Computed values

r2SCAN+rVV10 predicts that monoclinic Ag₂In₂TeSe₃ (No. 5) has a total spin moment of 0.00 μB/formula unit. r2SCAN gives monoclinic Y₂TiRh₂ (No. 15) a magnetic moment per formula unit of 0.00 μB.